According to strained cells' levels (r²SCAN, without spin-orbit coupling), rhombohedral Bi$_2$SeS$_2$ (R$\bar{3}$m, no. 166) has an electron deformation potential of 4.2 eV.